Formula  Symmetry  Functional  Remark  Total spin moment [μB/formula unit]
trigonal ZnRh₃Sc₂  P-3m1  r2SCAN  -  0.00
Cu3WSe5  P312  r2SCAN+rVV10  -  0.00
monoclinic Ni₃Au₄Mn₂  C2/m  HSE06  another spin order may be lower  11.85
monoclinic InIBr₂  C2/m  HSEsol  -  0.00